DFT results

According to r²SCAN+rVV10, the mercury tungsten oxide Hg$_2$WO$_4$ in C2/c has a maximum phonon frequency of 921 cm^-1, a highest zone-center longitudinal optical phonon frequency of 919 cm^-1, a mean phonon frequency of 306 cm^-1, a Θ$_D$ from the first moment of the phonon DOS of 587 K, a widest gap in the phonon density of states of 74 cm^-1 and a vibrational zero-point energy of 56.9 meV/atom.

According to r²SCAN + spin-orbit coupling, Co$_2$Ni intermetallic in Cmcm has an orbital moment of Co for a-axis magnetisation of 0.074 μB, an orbital moment of Ni for a-axis magnetisation of 0.038 μB, a Co orbital moment for magnetization along the b axis of 0.068 μB and a Ni orbital moment for magnetization along the b axis of 0.039 μB.

According to r²SCAN, Co$_3$NiRh$_4$ intermetallic in I4/mmm has a magnetic polarization J of 1.27 T and a P(E$_F$) of -55 %.

According to r²SCAN, Ba8MgIn2 in Immm has a density of states at the Fermi level of 0.63 per eV per atom.

According to r²SCAN shifted to the HSE06 gap, SrCd$_3$(CO$_3$)$_4$ in R32 has a n$_{⊥c}$ (λ = 589 nm) of 1.76 and a n (E ∥ c, λ = 589 nm) of 1.58.

According to r²SCAN+U, Fe2P2O7 in P-1 has a shear modulus G of 51 GPa and an E-modulus of 133 GPa.

According to r²SCAN, Pd$_2$CuZn intermetallic in P4/mmm has a ħω_p (intraband, unscreened) of 5.34 eV, a minimum unscreened plasma energy over polarizations of 5.25 eV, a plasmonic FOM (−Re ε/Im ε) at 633 nm of 0.45, a percentage of solar radiation absorbed by an opaque slab of 37 %, a fraction of daylight transmitted by a 10-nm-thick film of 27 % and a bandwidth of hyperbolic dispersion of 0.00 eV.

According to r²SCAN, LaCo$_2$SbAs in P4/nmm has a La 5d PDOS per atom integrated over occupied states of 2.3, an E$_F$-referenced center of mass of the occupied La 5d partial DOS of -2.93 eV, a La 4f PDOS per atom integrated over occupied states of 0.2, an E$_F$-referenced center of mass of the occupied La 4f partial DOS of -1.80 eV, a Co 3d PDOS per atom integrated over occupied states of 7.9 and an E$_F$-referenced center of mass of the occupied Co 3d partial DOS of -1.77 eV.

At the r²SCAN level, the (110) surface of chalcopyrite AgInS2 in I-42d (ending in AgInS2 over AgInS2, from the bulk band edges) shows a valence band maximum below the vacuum level of 5.9 eV.

According to r²SCAN+rVV10, the silver tin selenide Ag$_2$SnSe$_3$ in Imm2 has a reflectance at 450 nm of 24 %, a reflectance at 550 nm of 25 %, a reflectance at 633 nm of 27 % and a reflectance at 650 nm of 27 %.

At the r²SCAN level, V$_5$Mn$_3$ intermetallic in P4/mmm shows a magnetic polarization J of 0.002 T and a P(E$_F$) of -13 %.

According to GGA-PBEsol, TaTi$_3$C$_2$Ge$_2$ in Pmm2 has a reflectivity R(λ = 589 nm) of 49.39 %, a refractive index at a wavelength of 589 nm of 3.806, a 589 nm extinction coefficient of 2.642, a refractive index at a wavelength of 193 nm of 1.581 and a 193 nm extinction coefficient of 2.540.

At the r²SCAN+rVV10 level, the rubidium calcium antimonide RbCaSb in P4/nmm shows a C$_{11}$ of 41.6 GPa, a C$_{12}$ of 5.5 GPa, a C$_{13}$ of 14.5 GPa, a C$_{33}$ of 32.6 GPa, a C$_{44}$ of 6.4 GPa and a C$_{66}$ of 16.2 GPa.

According to r²SCAN, Ca$_8$Mn$_{15}$SiBP$_{15}$ in P1 has a crystal density of 3.57 g cm⁻³, a signed distance to the hull of all other phases (positive above) of 85 meV/atom and an E$_{coh}$ per atom of 4.04 eV atom⁻¹.

According to r²SCAN, the copper ruthenium fluoride CuRuF$_6$ in P$\bar{1}$ (at 600 K) has a 50% thermal conductivity accumulation frequency at 100 nm grain size of 66 cm^-1 and a 90% thermal conductivity accumulation frequency at 100 nm grain size of 258 cm^-1.

At the r²SCAN level, Co2PdSn4 in R-3m (+0.75% biaxial strain in the (0001) plane) (remark: without LO-TO splitting) shows a highest-frequency Γ mode without LO–TO splitting of 207 cm^-1.

According to HSE, the (1 1 0) surface plane of Sc$_2$HfCu intermetallic in P4/mmm (4.4 Å film) has a calculated energy gap of 0.0 eV.

According to r²SCAN+U+rVV10, CsMnGe2Br8 in P-1 has an average on-site plus induced spin moment μ$_s$ per Mn of 4 μB.

At the r²SCAN level, YSc$_5$Ga$_6$ intermetallic in Immm shows a crystal density of 5.25 g cm⁻³.

According to PBEsol+SOC, Ta$_3$Nb$_2$CN$_4$ in P$\bar{6}$m2 has a DOS within ~0.2 eV of E$_F$ of 0.320 states/eV per atom.

According to HSE, Ba$_2$Mg$_5$Sn$_3$ intermetallic in Ibam has a calculated energy gap of 0.0 eV.

According to PET-OMAD-S+D3(BJ) (machine-learned potential), In5PAs4 in I-4m2 has a softest optical mode frequency at q = 0 (negative if unstable) of 41.63 cm^-1.

At the r²SCAN level, the (0 1 0) surface plane of alpha-Y$_2$Si$_2$O$_7$ shows a surface energy per unit area of 0.9 J m⁻².

At the r²SCAN level, the calcium nitride Ca$_2$N in R$\bar{3}$m shows a λ⟨ω²⟩ (r2SCAN, with any SOC correction) of 116 meV² and an electron-phonon-coupling-weighted log-average phonon energy of 28.6 meV.

According to r²SCAN+rVV10 shifted to the HSE06 gap, Cs$_2$HgI$_2$F$_2$ in I4/mmm has a RI (long-wavelength limit) of 1.89, an electronic part of the relative permittivity (ε$_{el}$) of 3.57, a refractive index at a wavelength of 589 nm of 1.95, a birefringence Δn at long wavelengths of 0.265, a birefringence at 589 nm of 0.321 and an Abbe number V$_d$ of 19.

According to r²SCAN, the (1 0 1) surface plane of Ho$_2$Au$_2$Sn intermetallic in P4$_2$/mnm (terminated by Au over Ho) has an electron work function of 3.6 eV.

According to r²SCAN+rVV10 with HSE06 band edges, I-42d CuInTe2(110) on I-42d ZnSnSb2(110) (remark: not checked against measurements) has a valence band offset (film relative to the substrate) of -0.40 eV and a conduction band offset (film relative to the substrate) of 0.07 eV.

According to r²SCAN+U, the calcium iron americium oxide CaFeAmO$_4$ in Cmc2$_1$ has a NN Fe–O separation of 1.96 angstrom, a NN Ca–O separation of 2.23 angstrom and a NN Am–O separation of 2.27 angstrom.

According to r²SCAN with HSE06 band edges, an oxygen interstitial in bismuth molybdenum oxide Bi$_{14}$Mo$_5$O$_{36}$ in C2 (remark: further charges may be stable) has a (-2/0) thermodynamic transition level above the valence band edge of 1.30 eV and a (-2/0) thermodynamic transition level below the conduction band edge of 2.34 eV.

According to r²SCAN+rVV10, the barium tantalum chromium oxide Ba$_3$Ta$_2$CrO$_9$ in P$\bar{3}$m1 (+2% uniaxial strain along [0001], other dimensions held) has a magnetization M of 0.1 Bohr magnetons per atom.

At the r²SCAN with HSE06 band edges level, 4H-SiC(0001) with a lanthanum overlayer (remark: this method failed its lab check) shows an n-type SBH of 1.06 eV and a p-type SBH of 2.07 eV.

At the HSE level, MgMn$_5$Cr(PO$_4$)$_6$ in P1 shows a calculated energy gap of 2.5 eV.